r2SCAN+rVV10 predicts that hexagonal GaBN2 (P-6m2, no. 187) has a mean electron mass of 0.60 m_e. r2SCAN predicts that orthorhombic Ac2TiN3H (Immm, no. 71) has a mean electron mass of 0.38 m_e. r2SCAN gives rhombohedral ordered Cs1.5Li1.5As (R-3m, no. 166) a mean electron mass of 0.23 m_e. GLLB-SC gives monoclinic YAgSe2 (C2/m, no. 12) (+3% (100) biaxial strain) a mean electron mass of 0.23 m_e. r2SCAN+U predicts that V5O12 (C2) has a mean electron mass of 5.90 m_e. r2SCAN+rVV10 predicts that Y3In3PaSe8 (R-3m) has a mean electron mass of 4.20 m_e. r2SCAN+rVV10 predicts that triclinic C9H12N2O6 (P1, no. 1) has a mean electron mass of 11.00 m_e. PBEsol predicts that monoclinic AlGaO3 (C2/c, no. 15) (+0.8% (001) biaxial strain) has a mean electron mass of 0.32 m_e.